## orthorhombic Ag2CuLiCl4 (Amm2, No. 38)
DFT-LDA results
cell volume V: 336.1 Å³
number of formula units Z: 2

## CsGeI3 (R3m)
DFT (r2SCAN) results
unit cell volume (hexagonal axes, Z = 3): 668.4 Å³

## cubic Ni2GeO4 (Fd-3m, No. 227)
DFT (PBEsol) results
volume of the unit cell: 551.3 Å³
number of atoms in the cell: 56

## cubic SnBaO3 (Pm-3m, No. 221)
DFT (PBE) results
volume of the conventional unit cell: 73.49 Å³
number of formula units Z: 1

## monoclinic NbTaO5 (Pm, No. 6)
DFT (PBEsol) results
unit cell volume: 96.40 Å³
number of formula units Z: 1

## orthorhombic Mo2TaTi (Pmmm, No. 47)
DFT-LDA results
volume of the unit cell: 61.87 Å³
number of formula units Z: 1
volume per atom: 15.47 Å³

## β-Li3Sb
DFT (r2SCAN) results
volume of the conventional unit cell (Z = 4): 278.7 Å³
volume per atom: 17.42 Å³

## monoclinic AlAgSiTe2Se2 (C2, No. 5)
PET-OMAD-S (machine-learned potential) results
unit-cell volume (14 atoms): 374.5 Å³

## ScOF (R-3m)
DFT (r2SCAN) results
unit cell volume (hexagonal axes, Z = 6): 194.6 Å³
volume per atom: 10.81 Å³

## tetragonal In2MgSe4 (P-42m, No. 111)
r²SCAN+rVV10 results
cell volume: 196.6 Å³
number of atoms in the cell: 7
volume per atom: 28.08 Å³

## triclinic ordered Ba2SiSe0.5S3.5 (P1, No. 1)
hybrid DFT (HSE06) results
conventional cell volume: 389.6 Å³
number of atoms in the cell: 14

## rhombohedral Bi4Cu2Te (R-3m, No. 166)
r²SCAN+rVV10 results
unit-cell volume (hexagonal axes, Z = 3): 622.2 Å³

## HgF2 (Fm-3m)
optB88-vdW results
unit-cell volume: 175.8 Å³
number of formula units Z: 4
volume per atom: 14.65 Å³

## orthorhombic ZnMg3O4 (Pmmm, No. 47)
DFT (r2SCAN) results
unit-cell volume: 75.23 Å³
number of formula units Z: 1

## SrCaNI (P-6m2)
DFT (PBEsol) results
unit cell volume: 192.5 Å³
number of atoms in the cell: 8

## cubic CdPdRhSc (F-43m, No. 216)
HISS results
conventional cell volume (Z = 4): 265.8 Å³
volume per atom: 16.61 Å³

## cubic Co4ReTi (F-43m, No. 216)
DFT (r2SCAN) results
cell volume (Z = 4): 291.9 Å³
volume per atom: 12.16 Å³

## monoclinic BiGaNb (Cc, No. 9)
PET-OMat-S (machine-learned potential) results
volume of the unit cell (Z = 8): 530.4 Å³

## rhombohedral InGeTe2 (R-3m, No. 166)
DFT (PBEsol) results
unit cell volume (hexagonal axes, 12 atoms): 328.7 Å³

## CuInSn (F-43m)
DFT-LDA results
unit cell volume: 242.0 Å³
number of atoms in the cell: 12
volume per atom: 20.17 Å³

## monoclinic PtRu5Nb4 (C2/m, No. 12)
DFT (PBEsol) results
unit cell volume (Z = 2): 304.5 Å³
volume per atom: 15.23 Å³

## rhombohedral Zr2Mg3 (R-3m, No. 166)
DFT (PBEsol) results
cell volume (hexagonal axes): 339.7 Å³
number of formula units Z: 3
volume per atom: 22.65 Å³

## monoclinic TaHfCa2Sb4 (P2/m, No. 10)
DFT (r2SCAN) results
unit cell volume: 216.0 Å³
number of formula units Z: 1

## orthorhombic Pd6NiCr2 (Fmmm, No. 69)
DFT (r2SCAN) results
unit-cell volume: 511.6 Å³
number of formula units Z: 4